First-principles data

## tetragonal FeCa2O3Cl (P4/nmm, no. 129)
DFT (r2SCAN) results
remark: other calculations of this phase find no net moment
M_tot: 4.77 μB per formula unit

## rhombohedral Li6BN3 (R-3m, no. 166)
DFT (r2SCAN) results
magnetic moment: 0.00 μB/formula unit

## tetragonal InMn2AgTe4 (I-42m, no. 121)
PBEsol+U results
M_tot: 0.00 μB per formula unit

## tetragonal Ga6Sr (P4/mmm, no. 123)
DFT (r2SCAN) results
total magnetic moment: 0.00 μB per formula unit